Computed values

formula  symmetry  theory  remark  result
rhombohedral WMn3Te8  R-3m, #166  rev-vdW-DF2  -  unit cell volume (hexagonal axes) 931.0 Å³; number of formula units Z 3; volume per atom 25.86 Å³
tetragonal Mg2Cd3TeS4  I-4m2, #119  r2SCAN  -  unit cell volume 519.2 Å³; number of atoms in the cell 20
trigonal CrFeAs2  P-3m1, #164  MACE-MPA-0 (machine-learned potential)  doubtful: it relaxed to a cell whose proportions differ from the given one's by over 8%  unit cell volume 60.26 Å³; number of atoms in the cell 4
cubic SrTlO3  Pm-3m, #221  SCAN  -  unit cell volume (5 atoms) 75.14 Å³